Calculated properties

1. InV2O6 (C2): r²SCAN+U electron mass (at 17° from the normal to the bc plane) 1.3 m_e, electron mass (along b) 2.0 m_e, electron mass (at 17° from c) 3.1 m_e